Calculated properties

Nd₃Si₂O₈Cl (space group C2/c, No. 15), for T = 600 K / DFT (r2SCAN) / κ_L 1.1 W/m·K / k_L (no isotope scattering) 1.2 W/m·K / κ_L at 100 nm grain size 1.1 W/m·K / thermal diffusivity of the lattice 0.43 mm²/s / isochoric heat capacity per unit volume 2.65 MJ/(m³ K) / heat-capacity-weighted anharmonic phonon linewidth as a percentage of frequency 7.0